Computed values

When an Oᵢ center in orthoenstatite-type magnesium metagermanate is calculated with r2SCAN with HSE06 band edges, the ε(+/0) − E_v is 1.16 eV, the E_c − ε(+/0) is 3.84 eV, the ε(0/-) − E_v is 2.50 eV, the E_c − ε(0/-) is 2.49 eV, the ε(-/2-) − E_v is 3.10 eV and the E_c − ε(-/2-) is 1.90 eV.
When an Al(Y) center in yttrium orthoaluminate (space group Pnma) is calculated with r2SCAN with HSE06 band edges, the ε(+/0) − E_v is 1.18 eV, the E_c − ε(+/0) is 6.18 eV, the ε(0/-) − E_v is 6.16 eV, the E_c − ε(0/-) is 1.20 eV, the ε(-/2-) − E_v is 6.30 eV and the E_c − ε(-/2-) is 1.06 eV.
We ran r2SCAN+rVV10 with HSE06 band edges on Br on S's site in AgBiP2S6 (space group P-1) (site 2i at 0.18 0.82 0.08) and found that its ε(+/-) − E_v is 1.56 eV and its E_c − ε(+/-) is 0.35 eV.
When O on P's site in 2-MnP4 (space group P-1) (site 2i at 0.3 0.65 0.42) is calculated with r2SCAN with HSE06 band edges (remark: further charges may be stable), the ε(0/-) − E_v is 1.08 eV, the E_c − ε(0/-) is 0.45 eV, the ε(-/3-) − E_v is 1.26 eV and the E_c − ε(-/3-) is 0.28 eV.
We ran DD-RSH-CAM on a Mg(Al) center in monoclinic aluminum niobate and found that its ε(+/-) − E_v is 1.84 eV and its E_c − ε(+/-) is 4.80 eV.
When Ti on Hf's site in HfTiO4 (space group P2/c) is calculated with DFT-HSE06, the ε(0/-) − E_v is 3.29 eV and the E_c − ε(0/-) is 1.54 eV.
When Mg on Y's site in YBS3O12 (space group C2/c) is calculated with DFT-HSE06 (remark: further charges may be stable), the ε(0/-) − E_v is 0.97 eV and the E_c − ε(0/-) is 6.60 eV.
When a Fᵢ center in gallium nitride is calculated with DFT-r2SCAN (remark: F_i can rearrange into a lower defect), the ε(+/-) − E_v is 0.10 eV.